r2SCAN shifted to the HSE06 gap run on F6HgIrRb (P312, No. 149) finished: theoretical energy difference ΔE (absorption onset minus band gap) = 0.09 eV, photon energy hν at the 10 per micron onset of direct absorption = 2.55 eV, coefficient of direct absorption for 589 nm light = 0.00 per μm, ideal solar cell efficiency η (thickness L = 0.5 μm, direct absorption) = 14.0 %
r2SCAN+rVV10 shifted to the HSE06 gap run on RbEuBi (P4/nmm) finished: theoretical energy difference ΔE (absorption onset minus band gap) = 0.08 eV, photon energy hν at the 10 per micron onset of direct absorption = 1.56 eV, coefficient of direct absorption for 589 nm light = 7.1 per μm, ideal solar cell efficiency η (thickness L = 0.5 μm, direct absorption) = 30.6 %
r2SCAN shifted to the HSE06 gap run on AuBiO3 (Cmcm, No. 63) finished: theoretical energy difference ΔE (absorption onset minus band gap) = 1.48 eV, photon energy hν at the 10 per micron onset of direct absorption = 2.45 eV, coefficient of direct absorption for 589 nm light = 0.11 per μm, ideal solar cell efficiency η (thickness L = 0.5 μm, direct absorption) = 4.8 %
r2SCAN+rVV10 shifted to the HSE06 gap run on Tl3ScPu2S6 (C2/m) finished: theoretical energy difference ΔE (absorption onset minus band gap) = 0.00 eV, photon energy hν at the 10 per micron onset of direct absorption = 3.05 eV, coefficient of direct absorption for 589 nm light = 0.00 per μm, ideal solar cell efficiency η (thickness L = 0.5 μm, direct absorption) = 17.2 %
r2SCAN+U shifted to the HSE06 gap run on Mn3NiO8Zn2 (C2/m, No. 12) finished: theoretical energy difference ΔE (absorption onset minus band gap) = 0.45 eV, photon energy hν at the 10 per micron onset of direct absorption = 2.43 eV, coefficient of direct absorption for 589 nm light = 3.9 per μm, ideal solar cell efficiency η (thickness L = 0.5 μm, direct absorption) = 18.1 %
r2SCAN+U shifted to the HSE06 gap run on FeGe2MgO6 (C2/c, No. 15) finished: theoretical energy difference ΔE (absorption onset minus band gap) = 1.76 eV, photon energy hν at the 10 per micron onset of direct absorption = 4.90 eV, coefficient of direct absorption for 589 nm light = 0.019 per μm, ideal solar cell efficiency η (thickness L = 0.5 μm, direct absorption) = 3.2 %
r2SCAN shifted to the HSE06 gap run on B2Fe (Pnma, No. 62) finished: theoretical energy difference ΔE (absorption onset minus band gap) = 0.23 eV, photon energy hν at the 10 per micron onset of direct absorption = 1.62 eV, coefficient of direct absorption for 589 nm light = 75 per μm, ideal solar cell efficiency η (thickness L = 0.5 μm, direct absorption) = 26.1 %
r2SCAN+rVV10 shifted to the HSE06 gap run on CuLaSTe (R-3m, No. 166) finished: theoretical energy difference ΔE (absorption onset minus band gap) = 0.47 eV, photon energy hν at the 10 per micron onset of direct absorption = 2.78 eV, coefficient of direct absorption for 589 nm light = 0.26 per μm, ideal solar cell efficiency η (thickness L = 0.5 μm, direct absorption) = 15.6 %
r2SCAN+rVV10 shifted to the HSE06 gap run on CsCuLa2S4 (Cmcm, No. 63) finished: theoretical energy difference ΔE (absorption onset minus band gap) = 1.23 eV, photon energy hν at the 10 per micron onset of direct absorption = 3.50 eV, coefficient of direct absorption for 589 nm light = 0.35 per μm, ideal solar cell efficiency η (thickness L = 0.5 μm, direct absorption) = 7.9 %
r2SCAN+rVV10 shifted to the HSE06 gap run on Ga4GeSb2Te (I-42m, No. 121) finished: theoretical energy difference ΔE (absorption onset minus band gap) = 0.10 eV, photon energy hν at the 10 per micron onset of direct absorption = 2.03 eV, coefficient of direct absorption for 589 nm light = 14 per μm, ideal solar cell efficiency η (thickness L = 0.5 μm, direct absorption) = 27.0 %
r2SCAN+rVV10 shifted to the HSE06 gap run on As4Cd3Cs2Si (C222, No. 21) finished: theoretical energy difference ΔE (absorption onset minus band gap) = 0.57 eV, photon energy hν at the 10 per micron onset of direct absorption = 2.23 eV, coefficient of direct absorption for 589 nm light = 2.2 per μm, ideal solar cell efficiency η (thickness L = 0.5 μm, direct absorption) = 22.3 %
r2SCAN+U shifted to the HSE06 gap run on BaCrO6Sb (P312, No. 149) finished: theoretical energy difference ΔE (absorption onset minus band gap) = 0.08 eV, photon energy hν at the 10 per micron onset of direct absorption = 3.27 eV, coefficient of direct absorption for 589 nm light = 0.00 per μm, ideal solar cell efficiency η (thickness L = 0.5 μm, direct absorption) = 8.8 %
r2SCAN shifted to the HSE06 gap run on Cd2Na2O3 (P2_1/c, No. 14) finished: theoretical energy difference ΔE (absorption onset minus band gap) = 0.03 eV, photon energy hν at the 10 per micron onset of direct absorption = 2.55 eV, coefficient of direct absorption for 589 nm light = 5.6 per μm, ideal solar cell efficiency η (thickness L = 0.5 μm, direct absorption) = 29.7 %
r2SCAN shifted to the HSE06 gap run on K2SiZn (Cmcm, No. 63) finished: theoretical energy difference ΔE (absorption onset minus band gap) = 0.35 eV, photon energy hν at the 10 per micron onset of direct absorption = 2.03 eV, coefficient of direct absorption for 589 nm light = 17 per μm, ideal solar cell efficiency η (thickness L = 0.5 μm, direct absorption) = 18.0 %
r2SCAN shifted to the HSE06 gap run on C3MnN3Rb (P2_1/c, No. 14) finished: theoretical energy difference ΔE (absorption onset minus band gap) = 0.18 eV, photon energy hν at the 10 per micron onset of direct absorption = 2.33 eV, coefficient of direct absorption for 589 nm light = 0.00 per μm, ideal solar cell efficiency η (thickness L = 0.5 μm, direct absorption) = 13.7 %
r2SCAN shifted to the HSE06 gap run on Cu2CdGeSe4 (Pmn21) finished: theoretical energy difference ΔE (absorption onset minus band gap) = 0.06 eV, photon energy hν at the 10 per micron onset of direct absorption = 2.06 eV, coefficient of direct absorption for 589 nm light = 12 per μm, ideal solar cell efficiency η (thickness L = 0.5 μm, direct absorption) = 29.1 %